Simulation summary

With an optimally tuned hybrid (PBE-based), we obtain for sulvanite-type copper vanadium telluride a tuned short-range Fock exchange fraction α of 13.7 % and a mean-square spread of the Wannier orbital chosen for optimal tuning of 3.26 Å².